MnTe2O5 (space group Pbcn) was studied in r2SCAN+U, where its ∂E_g/∂p equals -77.4 meV/GPa, its theoretical dE_g/d ln V equals 4.59 eV, its theoretical slope of the minimum direct gap vs. ln(V/V_0) equals 4.74 eV, its d ln M/d ln V equals 0.02 and its bulk modulus equals 59.3 GPa.
MgRh2RuO6 (space group R3) was studied in r2SCAN, where its ∂E_g/∂p equals 0.1 meV/GPa, its theoretical dE_g/d ln V equals -0.01 eV, its theoretical slope of the minimum direct gap vs. ln(V/V_0) equals -0.48 eV, its d ln M/d ln V equals 0.16 and its bulk modulus equals 214 GPa.
Within r2SCAN+U, CaCoP2O7 (space group P-1) is found to have a ∂E_g/∂p of -7.2 meV/GPa, a theoretical dE_g/d ln V of 0.52 eV, a theoretical slope of the minimum direct gap vs. ln(V/V_0) of 0.42 eV, a d ln M/d ln V of 0.00 and a bulk modulus of 72.2 GPa.
Within r2SCAN, NbSrSbO6 (space group P-31c) is found to have a ∂E_g/∂p of 16.2 meV/GPa, a theoretical dE_g/d ln V of -1.40 eV and a bulk modulus of 86.5 GPa.